| Compound | Space group | Theory | Remark | Pugh's ratio B/G | Longitudinal wave velocity [km s⁻¹] | Transverse speed of sound [km s⁻¹] | Debye sound velocity v_D [km s⁻¹] | Debye temp. [K] | Glass limit of κ_lat [W/(m·K)] |
|---|---|---|---|---|---|---|---|---|---|
| Pb4BiO4(PO4) | No. 2 | r2SCAN+rVV10 | - | 1.93 | 3.28 | 1.81 | 2.02 | 236 | 0.59 |
| Sc8C4O | R-3m | r²SCAN | metallic, and in good metals electrons carry most of the heat | 1.50 | 7.81 | 4.64 | 5.14 | 611 | 1.5 |
| Ce3AlC | Pm-3m | r²SCAN | metallic, and in good metals electrons carry most of the heat | 1.30 | 4.41 | 2.71 | 3.00 | 306 | 0.64 |
| Sr2NiRhGa4 | No. 38 | r²SCAN | metallic, and in good metals electrons carry most of the heat | 1.91 | 4.16 | 2.31 | 2.57 | 279 | 0.65 |
| Ca3PdSn3 | No. 12 | r²SCAN | metallic, and in good metals electrons carry most of the heat | 1.78 | 4.22 | 2.39 | 2.66 | 264 | 0.56 |
| C20H26O16Zn2 | No. 2 | r2SCAN+rVV10 | - | 2.77 | 4.78 | 2.36 | 2.65 | 382 | 1.2 |
| Sr3Sb2Te2S4 | No. 166 | r2SCAN+rVV10 | - | 1.63 | 3.89 | 2.26 | 2.51 | 244 | 0.50 |
| AgAl5Te8 | P-42m | r2SCAN+rVV10 | - | 1.96 | 3.49 | 1.92 | 2.14 | 203 | 0.41 |
| ScMg2In4 | Cmmm | r²SCAN | metallic, and in good metals electrons carry most of the heat | 1.95 | 4.04 | 2.23 | 2.49 | 255 | 0.56 |
| C13H22B2N2Zn | P-1 | r2SCAN+rVV10 | - | 2.77 | 3.49 | 1.72 | 1.93 | 280 | 0.91 |
| CaRuN3 | No. 10 | r²SCAN | metallic, and in good metals electrons carry most of the heat | 1.80 | 5.64 | 3.19 | 3.54 | 452 | 1.2 |
| Ba2PdSe | No. 63 | r2SCAN+rVV10 | metallic, and in good metals electrons carry most of the heat | 1.83 | 3.26 | 1.83 | 2.04 | 188 | 0.37 |
| BaAu2Bi2 | No. 139 | r2SCAN+rVV10 | metallic, and in good metals electrons carry most of the heat | 4.52 | 2.74 | 1.13 | 1.28 | 125 | 0.30 |
| lutetium molybdate (Lu2Mo3O12) | No. 113 | r²SCAN | - | 1.95 | 4.90 | 2.71 | 3.02 | 355 | 0.90 |
| Sc4Mg3In | No. 166 | r²SCAN | metallic, and in good metals electrons carry most of the heat | 1.62 | 5.61 | 3.27 | 3.62 | 380 | 0.84 |
| Ca2Au6Sb | No. 164 | r²SCAN | metallic, and in good metals electrons carry most of the heat | 5.55 | 3.01 | 1.15 | 1.30 | 139 | 0.38 |
| Gd3Al5O12 | Ia-3d | r²SCAN | - | 1.70 | 7.43 | 4.26 | 4.74 | 632 | 1.8 |
| C8H5CuN7O2 | P-1 | r2SCAN+rVV10 | - | 2.42 | 4.07 | 2.10 | 2.35 | 317 | 0.94 |
| Nb4GaAl | No. 124 | r²SCAN | metallic, and in good metals electrons carry most of the heat | 1.63 | 6.43 | 3.74 | 4.15 | 478 | 1.2 |
| C7H12N2O3 | No. 2 | r2SCAN+rVV10 | - | 3.74 | 3.69 | 1.64 | 1.85 | 272 | 0.95 |
| CuAlSnS4 | No. 74 | r²SCAN | - | 1.96 | 5.90 | 3.25 | 3.62 | 404 | 0.97 |
| NiGaS2 | No. 115 | r²SCAN | - | 2.37 | 5.60 | 2.91 | 3.25 | 370 | 0.93 |
| ZrNiBN | P4/nmm | r²SCAN | metallic, and in good metals electrons carry most of the heat | 1.69 | 8.00 | 4.60 | 5.11 | 702 | 2.0 |
| Hf3Ni2Si3 | No. 63 | r²SCAN | metallic, and in good metals electrons carry most of the heat | 1.76 | 5.57 | 3.17 | 3.52 | 425 | 1.1 |
| Cu2SiP2 | No. 122 | r²SCAN | - | 2.22 | 6.23 | 3.31 | 3.69 | 440 | 1.1 |
| Mn2NiAuN | No. 123 | r²SCAN | metallic, and in good metals electrons carry most of the heat | 2.13 | 5.01 | 2.69 | 3.01 | 387 | 1.1 |
| Sr3Si2B6O16 | No. 2 | r²SCAN | - | 1.69 | 6.75 | 3.89 | 4.32 | 585 | 1.7 |
| Sr5Pt2In | No. 140 | r²SCAN | metallic, and in good metals electrons carry most of the heat | 1.93 | 3.10 | 1.71 | 1.91 | 177 | 0.35 |
| U2Ir2In | No. 127 | r²SCAN | metallic, and in good metals electrons carry most of the heat | 3.20 | 3.55 | 1.67 | 1.87 | 202 | 0.50 |
| Nb3Rh2Ir3 | Pmmm | r²SCAN | metallic, and in good metals electrons carry most of the heat | 2.17 | 5.58 | 2.98 | 3.33 | 399 | 1.0 |
| ZrNiC | No. 189 | r²SCAN | metallic, and in good metals electrons carry most of the heat | 2.54 | 6.77 | 3.44 | 3.86 | 510 | 1.5 |
| Ca3Au8Sn | R3m | r²SCAN | metallic, and in good metals electrons carry most of the heat | 4.33 | 3.15 | 1.33 | 1.50 | 162 | 0.42 |